* PbSnGe₃Si₃ in Pm: PBEsol unit cell volume 198.3 Å³, number of formula units Z 1